- Ba2ZrTaO6 (Fm-3m): r²SCAN volume 14.3 Å³/atom
- PtIrRh<sub>6</sub> (P4/nmm, No. 129), 2/2 SL: r²SCAN volume 14.0 Å³/atom
- Pd2Pt6Al (P42/mnm): r²SCAN volume 14.9 Å³/atom
- GaRh<sub>2</sub>Sr<sub>2</sub> (Immm, No. 71): r²SCAN volume 22.9 Å³/atom